Simulation summary

CaFeSi2O6 [C2/c], no spin by LDA+U (remark: doubtful: it includes the strain energy of another functional's geometry) -> ΔE relative to the FM-initialized calculation 1361 meV per Fe atom